First-principles data

According to PBEsol, MnFe<sub>3</sub>Co<sub>3</sub>Pt (#6) (periodic 2/2 multilayer) has a density of 10.53 g cm⁻³, a mean NN distance of 2.404 Å, a lattice parameter along the a axis of 5.682 Å, a b of 4.086 Å, a c lattice constant of 8.079 Å and a conventional unit-cell parameter β of 90.04 degrees.
According to r2SCAN, LaAuSi (#187) has an imaginary part of the interband dielectric function at 3 eV of 8.9 and an imaginary part of the interband dielectric function at 5 eV of 9.7.
According to PBEsol, NbWRu₆Si₄ (I4/mmm) (under an applied pressure of 4 GPa) (remark: without LO-TO splitting) has an ω<sub>max</sub>(Γ) of 428 cm-1.
According to r2SCAN+rVV10, the (110) facet of LiMg<sub>2</sub>SbP (#71) has a specific surface energy of 0.54 J m⁻².
At the r2SCAN level, Ba3Pt4In2 (C2/m) shows a 5p orbital population per In atom (occupied states) of 2.1 and an occupied In 5p band center relative to the Fermi level of -3.07 eV.
At the r2SCAN level, TaNbNi (#46) (remark: metallic, and in good metals electrons carry most of the heat) shows an electronic thermal conductivity from the Wiedemann–Franz law at 300 K of 14 W/(m K), a K/G of 2.68, a longitudinal sound velocity of 5.24 km s⁻¹, a transverse acoustic velocity of 2.62 km s⁻¹, a v<sub>m</sub> of 2.94 km s⁻¹, a Debye temperature of 350 K and a minimum phonon thermal conductivity of 0.94 W/(m K).
According to r2SCAN, Ni<sub>7</sub>InAs<sub>2</sub> (#139) has a 400–700 nm absorption cross section per volume of a sphere in water in the small-particle limit of 22 μm²/μm³ and a 700–1350 nm absorption cross section per volume of a sphere in water in the small-particle limit of 4.4 μm²/μm³.
At the HSE06 level, AuScO2 (R-3m) shows a computed lowest direct bandgap of 2.95 eV, a density of 8.23 g cm⁻³ and a ΔE vs. competing phases of 18 meV atom⁻¹.